First-principles data

crystal	space group	functional	result
rhombohedral K2InCrCl6	No. 166	r²SCAN+U	unit cell volume (hexagonal axes) 899.7 Å³; number of formula units Z 3; volume per atom 29.99 Å³
hexagonal ScCoBi7	No. 194	r²SCAN+rVV10	unit cell volume 546.5 Å³; number of atoms in the cell 18
Rb2Pt3Tl5	P6/mmm	r2SCAN	unit cell volume (Z = 1) 392.4 Å³
tetragonal Li4AsH	No. 88	PBE	unit cell volume (Z = 4) 362.6 Å³; volume per atom 15.11 Å³
monoclinic Mg2CdZnS4	No. 8	r2SCAN	unit cell volume 1077 Å³; number of atoms in the cell 48
monoclinic SnPtS2Se2	No. 12	vdW-DF-C09	unit cell volume 258.3 Å³; number of formula units Z 2
monoclinic IrPd6Pt9P2	No. 12	r2SCAN	unit cell volume (Z = 2) 538.2 Å³
B2 CaCd	No. 221	PET-OMat-S (machine-learned potential)	unit cell volume 57.11 Å³; number of formula units Z 1
orthorhombic Sr23YZr4O32	No. 65	r2SCAN	unit cell volume (Z = 2) 2071 Å³
rhombohedral NbP6O12	No. 148	SevenNet-l3i5 (machine-learned potential)	unit cell volume (hexagonal axes) 1134 Å³; number of formula units Z 3; volume per atom 19.89 Å³
LiPF6	R-3	r²SCAN+rVV10	unit cell volume (hexagonal axes) 244.8 Å³; number of formula units Z 3; volume per atom 10.20 Å³
orthorhombic Ca3Ag2Al	No. 65	BEEF-vdW	unit cell volume 318.0 Å³; number of formula units Z 2
zinc blende InP	No. 216	PBEsol	unit cell volume 203.2 Å³; number of formula units Z 4
tetragonal TiCo8	No. 139	MEAM (force field)	unit cell volume 203.9 Å³; number of atoms in the cell 18; volume per atom 11.33 Å³
trigonal Hf2TaV3C4	No. 164	mBEEF	unit cell volume 124.6 Å³; number of formula units Z 1
cubic LaPb3	No. 221	LDA	unit cell volume 112.7 Å³; number of atoms in the cell 4; volume per atom 28.17 Å³
ZnAs2Te	R3m	PET-OMAD-S+D3(BJ) (machine-learned potential)	unit cell volume (hexagonal axes) 281.6 Å³; number of formula units Z 3
trigonal TaWNb2S8	No. 156	HSE06+D3(BJ)	unit cell volume (Z = 1) 214.5 Å³; volume per atom 17.87 Å³
tetragonal ScHfS	No. 129	HISS	unit cell volume 117.7 Å³; number of formula units Z 2; volume per atom 19.62 Å³
monoclinic CoAuSe4	No. 14	SevenNet-l3i5 (machine-learned potential)	unit cell volume 238.0 Å³; number of atoms in the cell 12; volume per atom 19.84 Å³
Cs2K2ZnBiP	R3m	PBEsol	unit cell volume (hexagonal axes) 889.4 Å³; number of atoms in the cell 21
hexagonal CuBe3AlO5	No. 186	PBEsol	unit cell volume (Z = 2) 160.0 Å³
cubic MgRhPdZn	No. 216	OFR2	unit cell volume (Z = 4) 224.1 Å³; volume per atom 14.01 Å³
tetragonal Cu2ZnHfSe4	No. 82	MACE-MPA-0 (machine-learned potential)	unit cell volume (Z = 2) 378.9 Å³; volume per atom 23.68 Å³